Q: What does r²SCAN+rVV10 give for monoclinic Br2La4PSi (No. 10)?
A: The Im ε_inter at ħω = 3 eV is 7.6 and the Im ε_inter at ħω = 5 eV is 5.1.

Task: estimate the r²SCAN+rVV10 result for monoclinic Ga6GeTe10 (No. 5).
Answer: number of 5s electrons per tellurium atom in filled states 1.7, normalized first moment of the occupied Te 5s projected density of states about the VBM -10.88 eV, number of 5p electrons per tellurium atom in filled states 4.2 and normalized first moment of the occupied Te 5p projected density of states about the VBM -2.51 eV

Q: What does HSE06 give for tetragonal BeCd4Se5 (No. 82)?
A: The calculated direct gap E_g^dir is 1.92 eV, the calculated E_g (with SOC) is 1.78 eV, the density ρ is 5.44 g/cm3 and the energy above the convex hull of competing phases is 23 meV per atom.

Q: What does r²SCAN+U give for monoclinic MoO4Pr (No. 15)?
A: The hole effective mass m_h* at 19° from [100] is 9.7 m_e, the hole effective mass along b is 16 m_e and the effective mass of holes at 19° to the ab-plane normal is 20 m_e.

Q: What does r²SCAN+rVV10 with HSE06 band edges give for the Ni2Ge(101)/CuPN2(100) interface (remark: this method failed a lab check: a barrier's change between two metals on one substrate)?
A: The n-type barrier height is 2.14 eV and the p-type barrier height is 1.14 eV.

Task: estimate the PBE0 result for ordered Hf0.5Zr0.5O2 (No. 51).
Answer: E_f -3.6 eV atom⁻¹

Task: estimate the r2SCAN result for hexagonal Al3C4Hf2 (No. 194) (remark: metallic, and in good metals electrons carry most of the heat).
Answer: ratio of bulk to shear moduli (K/G) 1.23, longitudinal sound velocity v_L 7.51 km s⁻¹, v_t 4.69 km s⁻¹, mean sound velocity v_m 5.17 km s⁻¹, θ_Debye 678 K and theoretical minimum κ_L 1.8 W/m·K

Task: estimate the PBEsol result for orthorhombic B2SiTa5 (No. 69).
Answer: electronic DOS in a window of about ±0.4 eV centered on the Fermi energy 0.342 states/eV per atom

Q: What does r²SCAN+U shifted to the HSE06 gap give for Li8Fe4O11 (P1)?
A: The static index of refraction (electronic only) is 2.16, the electronic dielectric constant is 4.66, the refractive index at a wavelength of 589 nm is 2.42, the long-wavelength birefringence is 0.184, the Δn at 589 nm is 0.314 and the absorption threshold for vertical transitions at α = 1 μm⁻¹ is 2.20 eV.

Task: estimate the r2SCAN result for orthorhombic Ru5SiV2 (No. 55).
Answer: CIELAB lightness L* 84, a* 0.00, color parameter b* -1 and chroma C* 1

Q: What does r²SCAN+rVV10 give for amorphous Nb0.54Hf0.46O2.27 (remark: a learned potential made the glass)?
A: The harmonic specific heat at 100 K is 0.150 J/g·K, the harmonic specific heat at 150 K is 0.224 J/g·K, the harmonic specific heat at 200 K is 0.283 J/g·K, the harmonic specific heat at 250 K is 0.327 J/g·K, the harmonic specific heat at 300 K is 0.360 J/g·K and the harmonic specific heat at 400 K is 0.403 J/g·K.

Q: What does r²SCAN + SOC give for Sc4SeS5 (C2/m) (remark: The undoped crystal's own electrons and holes change the coefficient by 10 μV/K or more up to 10¹⁹ per cm³ at 600 K and up to 10²⁰ at 900 K, and the second set's often at heavier doping and lower temperature too. Those values, of which some even have their sign reversed, hang on the gap, and on giving electrons and holes the same relaxation time. r2SCAN usually makes a gap too narrow. HSE06 gives these bands a gap of 0.95 eV)?
A: The undoped Seebeck coefficient α at 300 K (scattering rate ∝ DOS) is -354 μV/K, the undoped Seebeck coefficient α at 600 K (scattering rate ∝ DOS) is -347 μV/K and the undoped Seebeck coefficient α at 900 K (scattering rate ∝ DOS) is -283 μV/K.